First-principles data

crystal	space group	method	result
Ga2Ir2MnTi2Mg	P-4m2, no. 115	DFT-r2SCAN	Ti quadrupolar coupling constant CQ (absolute value) 4.34 MHz; highest Ti NQR frequency 0.899 MHz; η of the EFG at Mn 0.00
RbZnH2Se2O6Cl	P2/c, no. 13	DFT-r2SCAN	Zn quadrupolar coupling constant CQ (absolute value) 8.25 MHz; highest Zn NQR frequency 2.24 MHz; electric field gradient Vzz at H 2.84 ×10²¹ V/m²; η of the EFG at H 0.14; H quadrupolar coupling constant CQ (absolute value) 0.196 MHz; highest H NQR frequency 0.154 MHz
Au11CaGe	C2/m, no. 12	DFT-r2SCAN	Ge quadrupolar coupling constant CQ (absolute value) 48.7 MHz; highest Ge NQR frequency 8.10 MHz
Ca2Ta2O7	Fd-3m	DFT-r2SCAN	Ta quadrupolar coupling constant CQ (absolute value) 507 MHz; highest Ta NQR frequency 109 MHz
Na2Gd2Ti3O10	I4/mmm	DFT-r2SCAN	Gd quadrupolar coupling constant CQ (absolute value) 125 MHz; highest Gd NQR frequency 62.3 MHz
Fe2Sr3Ge3O12	Ia-3d, no. 230	r2SCAN+U	O quadrupolar coupling constant CQ (absolute value) 6.55 MHz; highest O NQR frequency 1.93 MHz
ZnPd4Sc2La	R-3m, no. 166	DFT-r2SCAN	Sc quadrupolar coupling constant CQ (absolute value) 19.0 MHz; highest Sc NQR frequency 4.07 MHz
W2AlMnO8	P-1, no. 2	r2SCAN+U	Al quadrupolar coupling constant CQ (absolute value) 7.30 MHz; highest Al NQR frequency 2.00 MHz
Mn3Ti3SiAs2	P-62m, no. 189	DFT-r2SCAN	Mn quadrupolar coupling constant CQ (absolute value) 7.47 MHz; highest Mn NQR frequency 2.20 MHz; electric field gradient Vzz at Si -1.59 ×10²¹ V/m²; η of the EFG at Si 0.00; electric field gradient Vzz at As -2.12 ×10²¹ V/m²; η of the EFG at As 0.00
AuLaSrS3	Cmcm, no. 63	DFT-r2SCAN	La quadrupolar coupling constant CQ (absolute value) 13.2 MHz; highest La NQR frequency 2.67 MHz
HfInRbF6	P-31c, no. 163	DFT-r2SCAN	In quadrupolar coupling constant CQ (absolute value) 65.2 MHz; highest In NQR frequency 10.9 MHz; electric field gradient Vzz at Hf 6.36 ×10²¹ V/m²; η of the EFG at Hf 0.00; Hf quadrupolar coupling constant CQ (absolute value) 518 MHz; highest Hf NQR frequency 111 MHz
Sc2GeTe4	C2/m, no. 12	r2SCAN+rVV10	Ge quadrupolar coupling constant CQ (absolute value) 2.47 MHz; highest Ge NQR frequency 0.410 MHz
MnZnO2	Pna2_1, no. 33	r2SCAN+U	Mn quadrupolar coupling constant CQ (absolute value) 4.25 MHz; highest Mn NQR frequency 1.15 MHz
Pd2MnTi	I4/mmm, no. 139	DFT-r2SCAN	Mn quadrupolar coupling constant CQ (absolute value) 7.13 MHz; highest Mn NQR frequency 2.14 MHz; electric field gradient Vzz at Pd -1.88 ×10²¹ V/m²; η of the EFG at Pd 0.00; Pd quadrupolar coupling constant CQ (absolute value) 30.0 MHz; highest Pd NQR frequency 9.00 MHz
GaCu2Zr2	P4/mbm, no. 127	DFT-r2SCAN	Cu quadrupolar coupling constant CQ (absolute value) 9.38 MHz; highest Cu NQR frequency 5.33 MHz; electric field gradient Vzz at Ga 3.69 ×10²¹ V/m²; η of the EFG at Ga 0.00; Ga quadrupolar coupling constant CQ (absolute value) 15.2 MHz; highest Ga NQR frequency 7.62 MHz
TaMnS4	P2/m, no. 10	r2SCAN+rVV10	Ta quadrupolar coupling constant CQ (absolute value) 1118 MHz; highest Ta NQR frequency 219 MHz
CaZnO2	P3121	DFT-r2SCAN	Zn quadrupolar coupling constant CQ (absolute value) 16.1 MHz; highest Zn NQR frequency 4.53 MHz; electric field gradient Vzz at O 5.68 ×10²¹ V/m²; η of the EFG at O 0.38; O quadrupolar coupling constant CQ (absolute value) 3.52 MHz; highest O NQR frequency 1.03 MHz
MnCu2TlS4	I-42m, no. 121	DFT-r2SCAN	S quadrupolar coupling constant CQ (absolute value) 12.2 MHz; highest S NQR frequency 6.10 MHz
MgCuRbSe2	Cmme, no. 67	r2SCAN+rVV10	Cu quadrupolar coupling constant CQ (absolute value) 52.0 MHz; highest Cu NQR frequency 26.6 MHz; electric field gradient Vzz at Mg 0.75 ×10²¹ V/m²; η of the EFG at Mg 0.07; Mg quadrupolar coupling constant CQ (absolute value) 3.63 MHz; highest Mg NQR frequency 1.09 MHz
SnGaKTe3	Cmcm, no. 63	r2SCAN+rVV10	Ga quadrupolar coupling constant CQ (absolute value) 21.9 MHz; highest Ga NQR frequency 11.4 MHz; electric field gradient Vzz at Sn 0.79 ×10²¹ V/m²; η of the EFG at Sn 0.06
Ga7ZnSr2	P-4m2, no. 115	DFT-r2SCAN	Zn quadrupolar coupling constant CQ (absolute value) 13.0 MHz; highest Zn NQR frequency 3.90 MHz
Al2Ni9Zr	P4/mmm, no. 123	DFT-r2SCAN	Al quadrupolar coupling constant CQ (absolute value) 0.258 MHz; highest Al NQR frequency 0.077 MHz
ScZrNiCu	Amm2	DFT-r2SCAN	Zr quadrupolar coupling constant CQ (absolute value) 6.29 MHz; highest Zr NQR frequency 1.69 MHz; electric field gradient Vzz at Ni 4.07 ×10²¹ V/m²; η of the EFG at Ni 0.59; Ni quadrupolar coupling constant CQ (absolute value) 15.9 MHz; highest Ni NQR frequency 8.42 MHz
Ba2LaNpS6	P21/c	r2SCAN+rVV10	La quadrupolar coupling constant CQ (absolute value) 10.5 MHz; highest La NQR frequency 2.05 MHz
GaCu2La	R-3m, no. 166	DFT-r2SCAN	Cu quadrupolar coupling constant CQ (absolute value) 35.0 MHz; highest Cu NQR frequency 17.5 MHz; electric field gradient Vzz at Ga 4.25 ×10²¹ V/m²; η of the EFG at Ga 0.00; Ga quadrupolar coupling constant CQ (absolute value) 17.6 MHz; highest Ga NQR frequency 8.79 MHz
Ga2Cr2V3	C2/m, no. 12	DFT-r2SCAN	Ga quadrupolar coupling constant CQ (absolute value) 15.2 MHz; highest Ga NQR frequency 8.13 MHz
Ni4TiSi2	P4_2/mnm, no. 136	DFT-r2SCAN	Ni quadrupolar coupling constant CQ (absolute value) 6.95 MHz; highest Ni NQR frequency 3.56 MHz; electric field gradient Vzz at Si 1.97 ×10²¹ V/m²; η of the EFG at Si 0.72
langasite-type strontium tantalum gallium silicate	-	DFT-r2SCAN	Ga quadrupolar coupling constant CQ (absolute value) 25.3 MHz; highest Ga NQR frequency 12.6 MHz; electric field gradient Vzz at Ta -11.2 ×10²¹ V/m²; η of the EFG at Ta 0.00; Ta quadrupolar coupling constant CQ (absolute value) 858 MHz; highest Ta NQR frequency 184 MHz
ZnFeCa2N	P4/mmm, no. 123	DFT-r2SCAN	N quadrupolar coupling constant CQ (absolute value) 0.518 MHz; highest N NQR frequency 0.388 MHz
AlZn6Pd2	C2/m, no. 12	DFT-r2SCAN	Al quadrupolar coupling constant CQ (absolute value) 10.2 MHz; highest Al NQR frequency 3.04 MHz
IrMnSrO6	P312, no. 149	r2SCAN+U	Mn quadrupolar coupling constant CQ (absolute value) 9.11 MHz; highest Mn NQR frequency 2.73 MHz; electric field gradient Vzz at O 5.53 ×10²¹ V/m²; η of the EFG at O 0.93; O quadrupolar coupling constant CQ (absolute value) 3.42 MHz; highest O NQR frequency 0.916 MHz
Rb2CuF5	P4/mmm	DFT-r2SCAN	Cu quadrupolar coupling constant CQ (absolute value) 45.5 MHz; highest Cu NQR frequency 22.8 MHz